According to DFT (r2SCAN), cubic Ce7 O16 Sn1 (#225) has a magnetic moment of 0.00 μB per atom.

According to r2SCAN+rVV10, Tl3PaU2Se6 (C2/m) has a magnetic moment of 0.00 μB per atom.